crystal; space group; case; method; remark; result
CaLaMnMoO6; Pc; -; r2SCAN+U; -; "elastic constant C44 78.7 GPa; elastic constant C55 64.3 GPa; elastic constant C66 58.7 GPa; elastic constant C15 9.4 GPa; elastic constant C25 -4.1 GPa; elastic constant C35 6.8 GPa"
Rh5RuSc6; Cmmm, no. 65; -; DFT-r2SCAN; -; "imaginary part of the dielectric constant due to interband transitions at 0.5 eV 100; imaginary part of the dielectric constant due to interband transitions at 0.75 eV 60; imaginary part of the dielectric constant due to interband transitions at 1 eV 47; imaginary part of the dielectric constant due to interband transitions at 1.25 eV 29; imaginary part of the dielectric constant due to interband transitions at 1.5 eV 19; imaginary part of the dielectric constant due to interband transitions at 2 eV 10"
RuK6F12; R-3, no. 148; -; DFT-r2SCAN; -; heat of formation -2.49 eV/atom
GdK2F6; P-62m, no. 189; -; DFT-r2SCAN; -; "Gd quadrupolar coupling constant CQ (absolute value) 138 MHz; highest NQR transition frequency for Gd 69.1 MHz"
monoclinic NbTe2; C2/m; (20-1) surface, ending in Te over Te and Te; r2SCAN+rVV10; -; change in distance of the outermost Te atoms from the slab midplane on relaxation 0.00 Å
BeGeN2; Pna2_1, no. 33; Be vacancy (VBe), atomic chemical potentials pinned by the products of host decomposition; r2SCAN with HSE06 band edges; further charges may be stable; defect formation energy of the -2 charge state for EF at the valence band edge 9.12 eV
Ag3Ba; Pmmn, no. 59; -; DFT-r2SCAN; -; "dNN(Ag–Ag) 2.80 Å; dNN(Ba–Ag) 3.33 Å"
Bi3O4F; C2, no. 5; -; DFT-r2SCAN; -; CBM effective mass 0.69 mₑ
TiNpBa2O6; Fm-3m, no. 225; -; r2SCAN+U; -; "electron occupation of the 3d subshell per titanium atom 1.9; occupied Ti 3d band centre relative to the VBM -4.19 eV; electron occupation of the 2p subshell per oxygen atom 4.9; occupied O 2p band centre relative to the VBM -3.22 eV"
Bi3Pd3Sr; P6_3/m, no. 176; -; r2SCAN+rVV10; -; "CIELAB lightness 77; CIE a* 1; b* value 6; C*ab 6"
AuAg3; I4/mmm, no. 139; -; DFT-r2SCAN; -; computed E_gap with SO coupling 0.00 eV
cubic Na (111)/orthorhombic AgCu2PS4 (110) junction; -; -; r2SCAN+rVV10; this method failed a lab check: work of separation; interface separation energy 0.98 J m⁻²
InSbSe3; Cmc2_1, no. 36; n-type carriers; r2SCAN+SOC; The undoped crystal's own electrons and holes change the coefficient by 10 μV/K or more up to 10¹⁸ per cm³ at 600 K and up to 10¹⁹ at 900 K, and the second set's often at heavier doping and lower temperature too. Those values hang on the gap, and on giving electrons and holes the same relaxation time. r2SCAN usually makes a gap too narrow. HSE06 gives these bands a gap of 0.58 eV; "Seebeck coefficient at 900 K and a carrier concentration of 1e+18 cm⁻³ -73 uV/K; Seebeck coefficient at 900 K and a carrier concentration of 1e+19 cm⁻³ -244 uV/K; Seebeck coefficient at 900 K and a carrier concentration of 1e+20 cm⁻³ -194 uV/K; Seebeck coefficient at 900 K and a carrier concentration of 1e+21 cm⁻³ -107 uV/K"
NbMoPd; P4/nmm; +1% biaxial strain in the (001) plane; CHGNet 0.3.0 (machine-learned potential); -; lowest optical phonon frequency at Γ (imaginary shown as negative) 58.49 cm⁻¹
orthorhombic Sr3SiO (010)/orthorhombic ZrO2 (100) junction; -; -; r2SCAN+rVV10; -; "interface separation energy 1.63 J m⁻²; minimum distance across the interface d_min 1.93 Å; dipole potential step across the interface -1.19 eV"
La3GdO4Br4; P4mm; -; DFT-r2SCAN; -; "critical temperature for antiferromagnetic order 1.6 K; mean-field critical temperature 4.1 K; asymptotic Curie temperature -5.0 K; spin wave (SW) bandwidth WSW 0.30 meV; speed of the fastest magnons 0.13 km s⁻¹"
FeSeO4F; C2/c, no. 15; -; DFT-HSE06; -; "electronic part of the relative permittivity (εel) 3.34; index of refraction (n) 1.83; optical birefringence 0.111; below-gap reflectance 0.086; electronic polarisability 9.42 Å³ per formula unit"
PtAu2F8; P-1; -; r2SCAN+rVV10; -; "Pt-projected mean phonon frequency 193 cm⁻¹; Au-projected mean phonon frequency 126 cm⁻¹; F-projected mean phonon frequency 326 cm⁻¹"
PtLi4; I4/m, no. 87; -; DFT-r2SCAN; -; computed E_gap with SO coupling 0.00 eV
Ga2Pd4Sr; P4_2/mnm, no. 136; -; DFT-r2SCAN; -; "unscreened Drude plasma energy 4.55 eV; minimum Drude plasma frequency over polarization directions 4.06 eV; plasmonic figure of merit −ε′/ε″ at 633 nm 0.37; total solar absorptance of an opaque surface 37 %; visible light transmission (VLT) through a 10 nm film 27 %; width of the energy range where the principal components of Re ε differ in sign 0.00 eV"
V2FeNi9; P4/mmm; -; r2SCAN+SOC; -; "upper limit of the energy product 61 kJ/m³; magnetization due to electron spin 0.55 T"
Ba2PtH4; I4/mmm; -; B3PW91; -; volume 17.6 Å³ per atom
Ti3V2WP6O24; R3, no. 146; -; r2SCAN+U; -; "electron occupation of the 3d subshell per titanium atom 2.0; occupied Ti 3d band centre relative to the VBM -5.48 eV; electron occupation of the 3d subshell per vanadium atom 3.4; occupied V 3d band centre relative to the VBM -1.02 eV; electron occupation of the 5d subshell per tungsten atom 3.9; occupied W 5d band centre relative to the VBM -2.99 eV"
RuLa2N3; Immm, no. 71; -; DFT-r2SCAN; -; volume 15.5 Å³ per atom